First-principles data

Q: What does r2SCAN meta-GGA give for a (110)-oriented slab of Rh-Cu-Al compound RhCu4Al5 (about 9 Å thick ({310} on the underlying cubic axes))?
A: The electronic DOS in a window of about ±0.2 eV centered on the Fermi energy is 0.321 states/eV per atom.

Task: estimate the r2SCAN meta-GGA result for W in Pm-3n.
Answer: electronic DOS in a window of about ±0.2 eV centered on the Fermi energy 0.330 states/eV per atom

Task: estimate the HLE17 result for CaTcF6 in R-3 (-1% biaxial strain in the (0001) plane) (remark: doubtful: the average over energy may be far from the value at the Fermi level itself, and can even change the other way).
Answer: electronic DOS in a window of about ±0.2 eV centered on the Fermi energy 2.011 states/eV per atom

Q: What does DFT-LDA give for barium lithium gold arsenide (Ba2LiAuAs2) in P-6m2, no. 187 (+2% biaxial strain in the (10-10) plane, other dimensions held)?
A: The electronic DOS in a window of about ±0.2 eV centered on the Fermi energy is 0.028 states/eV per atom.

Q: What does r2SCAN meta-GGA give for NbMo in Amm2?
A: The electronic DOS in a window of about ±0.2 eV centered on the Fermi energy is 0.644 states/eV per atom.

Task: estimate the vdW-DF3-opt1 result for tantalum niobium carbide (Ta2Nb4C3) in P-3m1, no. 164.
Answer: electronic DOS in a window of about ±0.2 eV centered on the Fermi energy 0.329 states/eV per atom

Task: estimate the r²SCAN+SOC result for the Y-Sc-In-Al compound YScInAl in F-43m, no. 216.
Answer: electronic DOS in a window of about ±0.2 eV centered on the Fermi energy 0.429 states/eV per atom

Q: What does DFT-LDA give for MnP-type vanadium monosulfide (+0.8% uniaxial strain along [100])?
A: The electronic DOS in a window of about ±0.2 eV centered on the Fermi energy is 0.951 states/eV per atom.

Task: estimate the HSE06 hybrid DFT result for HfMnAu4 in C2/m (+3% shear strain between [010] and [100]).
Answer: electronic DOS in a window of about ±0.2 eV centered on the Fermi energy 0.274 states/eV per atom, spin polarization near EF 14.18 %, largest local spin magnetic moment μ_spin 4.538 μB, strain energy per atom 3.830 meV/atom and shear stress σs 2.246 GPa

Q: What does MS0 give for rubidium silver indium chloride (RbAgInCl6) in C2, no. 5?
A: The electronic DOS in a window of about ±0.2 eV centered on the Fermi energy is 0.607 states/eV per atom.

Q: What does HSE06 hybrid DFT give for the W-Ru-Pt compound W2Ru3Pt3 in P-6m2, no. 187?
A: The electronic DOS in a window of about ±0.2 eV centered on the Fermi energy is 0.540 states/eV per atom.

Task: estimate the GGA-PBEsol result for the W-Co-Ni compound W3CoNi4 in P4/mmm, no. 123.
Answer: electronic DOS in a window of about ±0.2 eV centered on the Fermi energy 1.080 states/eV per atom, spin polarization near EF -40.15 %, largest local spin magnetic moment μ_spin 1.754 μB and orbital contribution to the magnetic moment of the most magnetic element 0.103 μB

Task: estimate the HSE06 hybrid DFT result for a (001) film of Ca8Mg2Rh (about 13 Å thick (on the ordered crystal's own axes), with Sr for the outermost Ca).
Answer: electronic DOS in a window of about ±0.2 eV centered on the Fermi energy 0.749 states/eV per atom

Task: estimate the r2SCAN meta-GGA result for strontium rhodium oxide (SrRh2O6) in P-31m, no. 162.
Answer: electronic DOS in a window of about ±0.2 eV centered on the Fermi energy 0.486 states/eV per atom, spin polarization near EF -91.11 % and largest local spin magnetic moment μ_spin 0.919 μB

Q: What does HSE12 give for a (10-10)-oriented slab of Yb-Zn-Pb compound YbZnPb (about 8 Å thick, with Hg for the outermost Zn) (remark: doubtful)?
A: The electronic DOS in a window of about ±0.2 eV centered on the Fermi energy is 0.394 states/eV per atom.

Q: What does GGA-PBEsol give for calcium magnesium platinum germanide (Ca2MgPt4Ge3) in P-4m2, no. 115?
A: The electronic DOS in a window of about ±0.2 eV centered on the Fermi energy is 0.584 states/eV per atom, the single-crystal elastic constant C11 is 119.3 GPa, the single-crystal elastic constant C12 is 80.33 GPa, the single-crystal elastic constant C13 is 113.8 GPa, the single-crystal elastic constant C33 is 170.0 GPa and the single-crystal elastic constant C44 is 37.83 GPa.

Q: What does HSE12s give for MnFe in Cmmm (-1.2% biaxial strain in the (010) plane) (remark: doubtful: the run may have ended in a false, metastable or unconverged electronic or spin state)?
A: The electronic DOS in a window of about ±0.2 eV centered on the Fermi energy is 0.326 states/eV per atom, the spin polarization near EF is -41.52 % and the largest local spin magnetic moment μ_spin is 3.653 μB.

Q: What does HSE06 hybrid DFT give for hcp Hf in P63/mmc (+1% biaxial strain in the (10-10) plane, other dimensions held)?
A: The electronic DOS in a window of about ±0.2 eV centered on the Fermi energy is 0.500 states/eV per atom, the mean Fermi speed is 5.461 10⁵ m/s, the strain energy per atom is 3.574 meV/atom and the ⟨σ∥⟩ (tension positive) is 2.592 GPa.

Q: What does BEEF-vdW give for the (10-10) surface of Pt-Ag compound PtAg5 in P-62m, no. 189 (17.0 Å film)?
A: The electronic DOS in a window of about ±0.2 eV centered on the Fermi energy is 0.292 states/eV per atom.

Task: estimate the revTPSS result for yttrium platinum arsenide (YPt5As) in P4/mmm, no. 123.
Answer: electronic DOS in a window of about ±0.2 eV centered on the Fermi energy 0.276 states/eV per atom

Q: What does optB88-vdW give for the (101) surface of La-Rh-Pd compound La2Rh2Pd in P4/mbm, no. 127 (3.4 Å film)?
A: The electronic DOS in a window of about ±0.2 eV centered on the Fermi energy is 0.466 states/eV per atom.

Task: estimate the HSE06 hybrid DFT result for hafnium gold silicide (HfAuSi2) in P4/nmm, no. 129 (remark: doubtful: the k-mesh, or the interpolation on it, may be too coarse).
Answer: electronic DOS in a window of about ±0.2 eV centered on the Fermi energy 0.367 states/eV per atom

Task: estimate the rev-vdW-DF2 result for molybdenum tantalum selenide (MoTaSe4) in C2/m, no. 12.
Answer: electronic DOS in a window of about ±0.2 eV centered on the Fermi energy 0.522 states/eV per atom

Q: What does DFT-LDA give for the Sc-Pt-Au-Ga compound Sc4PtAu2Ga in R-3m, no. 166 (on the lattice of Sc4PtCu2Ga)?
A: The electronic DOS in a window of about ±0.2 eV centered on the Fermi energy is 0.696 states/eV per atom.